Calculated properties

compound; symmetry; method; frequency of the lowest Γ-point optical mode (negative values denote imaginary frequencies) [cm⁻¹]; lattice thermal conductivity at 300 K, averaged over x, y and z [W/(m·K)]; κ_L perpendicular to c at 300 K [W/(m·K)]; κ_ph ∥ c at 300 K [W/(m·K)]; mean κ_lat of the monoisotopic crystal at T = 300 K [W/(m·K)]
Al7PAs4Sb2; R3m; PET-MAD-S 1.6 (machine-learned potential); 35.43; 30.07; 36.20; 17.83; 30.34